DFT results

AuAg2Pd (P-6m2)
functional: LDA
remark: doubtful
electronic density of states near the Fermi level (within about 0.2 eV): 0.344 states/eV per atom
average Fermi velocity: 9.391 10⁵ m/s

HfWMoC2 (R3m, No. 160), lattice parameters set to TiWMoC2 values
functional: optB88-vdW
electronic density of states near the Fermi level (within about 0.2 eV): 0.640 states/eV per atom

NiAs-type chromium antimonide(10-10) surface (P63/mmc, No. 194), 10.4-Å-thick slab
functional: PBEsol
electronic density of states near the Fermi level (within about 0.2 eV): 0.435 states/eV per atom
spin polarisation near the Fermi level: 51.52 %
highest spin magnetic moment among all atomic sites: 3.222 μB

hcp thallium
functional: PBEsol
electronic density of states near the Fermi level (within about 0.2 eV): 0.424 states/eV per atom
average Fermi velocity: 11.36 10⁵ m/s
Voigt–Reuss–Hill shear modulus: 6.11 GPa
modulus of elasticity (Hill average): 17.33 GPa
elastic modulus C11: 38.39 GPa
elastic modulus C12: 33.55 GPa
observed: shear modulus 2.8 GPa (hexagonal), Young's modulus 8.1 GPa (hexagonal), C11 40.8 GPa (hexagonal, single crystal, 298 K, adiabatic), C12 35.4 GPa (alpha, hcp, single crystal, 295 K, adiabatic)